According to PBEsol, KBH4 (space group P42/nmc) has a volume of the conventional unit cell (Z = 2) of 140.0 Å³.

According to MS2, β-Ag₈Se₆Sn (remark: it relaxed far from the starting structure) has a volume of the conventional unit cell of 677.1 Å³ and a number of formula units Z of 2.